1. BaCaRu2Si2 (space group P4mm): r2SCAN meta-GGA Ca quadrupolar coupling magnitude 0.086 MHz, frequency of the uppermost Ca NQR line 0.018 MHz, electric field gradient V_zz at Ru 9.45 ×10²¹ V/m², EFG asymmetry parameter η at the Ru site 0.11, Ru quadrupolar coupling magnitude 105 MHz, frequency of the uppermost Ru NQR line 31.5 MHz
2. C8H12ClN3O3S (space group P2_1): r²SCAN+rVV10 Cl quadrupolar coupling magnitude 7.01 MHz, frequency of the uppermost Cl NQR line 3.55 MHz
3. Sc2MgRuC (space group P4/mmm): r2SCAN meta-GGA Mg quadrupolar coupling magnitude 3.58 MHz, frequency of the uppermost Mg NQR line 1.07 MHz, electric field gradient V_zz at Ru -19.2 ×10²¹ V/m², EFG asymmetry parameter η at the Ru site 0.00, Ru quadrupolar coupling magnitude 214 MHz, frequency of the uppermost Ru NQR line 64.2 MHz
4. CHfNb (space group Pmn2_1): r2SCAN meta-GGA Nb quadrupolar coupling magnitude 102 MHz, frequency of the uppermost Nb NQR line 15.9 MHz, electric field gradient V_zz at C 0.46 ×10²¹ V/m², EFG asymmetry parameter η at the C site 0.27